Calculated properties

We ran DFT (r2SCAN) on Pd<sub>5</sub>Tb<sub>2</sub>Ge<sub>2</sub> (space group C2/m) and found that its unit-cell volume is 325.4 Å³, its number of atoms in the cell is 18 and its volume per atom is 18.08 Å³.

We ran optB86b-vdW on PdRuAs (space group F-43m) and found that its unit-cell volume is 191.5 Å³ and its number of formula units Z is 4.

When Ag<sub>2</sub>MgSiS<sub>4</sub> (space group P-42m) is calculated with PET-OMAD-S (machine-learned potential), the unit-cell volume (8 atoms) is 168.7 Å³ and the volume per atom is 21.09 Å³.

We ran DFT (r2SCAN) on CoMo (space group P4/mmm) and found that its unit-cell volume (2 atoms) is 25.33 Å³ and its volume per atom is 12.67 Å³.

We ran DFT (r2SCAN) on Ti2PSe2 (space group R-3m) and found that its unit-cell volume (hexagonal axes) is 297.1 Å³ and its number of atoms in the cell is 15.

When Mn<sub>2</sub>YbLiP<sub>2</sub> (space group P-3m1) is calculated with BEEF-vdW (remark: not the ground state; doubtful), the unit-cell volume is 81.11 Å³, the number of formula units Z is 1 and the volume per atom is 13.52 Å³.

We ran MACE-MPA-0 (machine-learned potential) on AlPd<sub>2</sub>HfSr (space group I-4m2) and found that its unit-cell volume (Z = 2) is 219.3 Å³ and its volume per atom is 21.93 Å³.

When ReNbS<sub>2</sub>Se<sub>2</sub> (space group P3m1) is calculated with PBE+D3(BJ), the unit-cell volume (Z = 1) is 113.2 Å³ and the volume per atom is 18.86 Å³.

When rocksalt NaBr (space group Fm-3m) is calculated with DFT (PBEsol), the unit-cell volume is 208.6 Å³, the number of atoms in the cell is 8 and the volume per atom is 26.07 Å³.

When AuCNS (space group R3m) is calculated with PET-MAD-S 1.6 (machine-learned potential), the unit-cell volume (hexagonal axes) is 256.5 Å³ and the number of formula units Z is 3.

We ran DFT (r2SCAN) on GePbCSn (space group P3m1) and found that its unit-cell volume (8 atoms) is 188.4 Å³.

When MoMgTeO<sub>6</sub> (space group P2<sub>1</sub>2<sub>1</sub>2) is calculated with r2SCAN+rVV10, the unit-cell volume (18 atoms) is 232.6 Å³ and the volume per atom is 12.92 Å³.